Ta-Ir-Al compound TaIr$_{5}$Al$_{4}$ in P4/mmm, #123 by BEEF-vdW -> cell volume 142.4 Å³, number of formula units Z 1, volume per atom 14.24 Å³
SnGeHfZrO6 in R3m by MACE-MPA-0 (machine-learned potential) -> cell volume (hexagonal axes) 450.4 Å³, number of formula units Z 3
Hf$_{2}$PtS$_{3}$Se$_{3}$ in P3m1, #156 by rVV10 -> cell volume 206.3 Å³, number of formula units Z 1, volume per atom 22.92 Å³
TaRu2 in P-6m2 by vdW-DF3-opt2 -> cell volume (6 atoms) 89.84 Å³
CsTi$_{2}$W$_{7}$Si$_{18}$N$_{36}$ in P-6m2, #187 by r²SCAN -> cell volume (64 atoms) 854.4 Å³, volume per atom 13.35 Å³
HgGaC$_{4}$N$_{4}$S$_{4}$ in I-4, #82 by GGA-PBEsol -> cell volume 604.5 Å³, number of formula units Z 2
samarium niobium oxide (Sm$_{5}$Nb$_{2}$O$_{12}$) in C2/m, #12 by r²SCAN -> cell volume (Z = 2) 543.0 Å³
cadmium mercury telluride (CdHgTe$_{2}$) in P3m1, #156 by PET-OMAD-S (machine-learned potential) -> cell volume 137.7 Å³, number of formula units Z 1
zinc telluride (ZnTe) in F-43m, #216 by revPBE+D3(BJ) -> cell volume 220.7 Å³, number of formula units Z 4, volume per atom 27.58 Å³
potassium zinc selenide (K$_{2}$ZnSe$_{2}$) in Ibam, #72 by PET-OMAD-S (machine-learned potential) -> cell volume (20 atoms) 573.7 Å³
LaAgSeSO$_{8}$ in P3m1, #156 by r²SCAN -> cell volume (Z = 1) 189.1 Å³
lead magnesium oxide (PbMgO$_{3}$) in R3c, #161 by HSE -> cell volume (hexagonal axes, Z = 6) 358.5 Å³
Lu2Sc3In2N7 in R3m by MACE-MPA-0 (machine-learned potential) -> cell volume (hexagonal axes) 519.2 Å³, number of formula units Z 3
orthorhombic Al$_{2}$W$_{3}$O$_{12}$ by r²SCAN -> cell volume (Z = 4) 1048 Å³
AlB5N6 in C2 by r²SCAN -> cell volume 157.8 Å³, number of formula units Z 2
zinc selenide (ZnSe) in P3m1, #156 by r²SCAN -> cell volume 363.7 Å³, number of formula units Z 8, volume per atom 22.73 Å³